Computed values

- BaCdAsF in P4/nmm: GGA-PBEsol min. optical phonon freq. at Γ (imag. as negative) 58.50 cm^-1
- MgZnO2 in P63mc, #186, at 9 GPa: GGA-PBEsol min. optical phonon freq. at Γ (imag. as negative) 68.63 cm^-1, average lattice thermal conductivity at 300 K 34.69 W/m·K, lattice contribution to the thermal conductivity normal to the c axis at 300 K 40.25 W/m·K, phonon thermal conductivity along the c-axis at 300 K 23.57 W/m·K, isotopically pure lattice thermal conductivity κ_pure at 300 K, averaged over x, y and z 37.95 W/m·K
- In3Al2N5 in I-4m2, #119: GGA-PBEsol min. optical phonon freq. at Γ (imag. as negative) 85.61 cm^-1, average lattice thermal conductivity at 300 K 54.47 W/m·K, lattice contribution to the thermal conductivity normal to the c axis at 300 K 66.67 W/m·K, isotopically pure lattice thermal conductivity κ_pure at 300 K, averaged over x, y and z 54.80 W/m·K
- Mo3WO12 in Cm, #8: GGA-PBEsol min. optical phonon freq. at Γ (imag. as negative) -32.69 cm^-1
- Ni2RhAl in P4/mmm, #123, on the lattice of Pt2RhAl: PET-OMat-S (machine-learned potential) min. optical phonon freq. at Γ (imag. as negative) 105.5 cm^-1
- CsAgAu2Se2 in C2/m, #12: PET-OMat-S (machine-learned potential) min. optical phonon freq. at Γ (imag. as negative) 31.69 cm^-1
- Fr5CuO2Te in P4/mmm, #123: PET-MAD-S 1.6 (machine-learned potential) min. optical phonon freq. at Γ (imag. as negative) 17.15 cm^-1
- BaCaSr4In2O2 in I4/mmm, #139, +3.38% shear strain between [001] and [100]: HSE06 hybrid DFT min. optical phonon freq. at Γ (imag. as negative) 20.45 cm^-1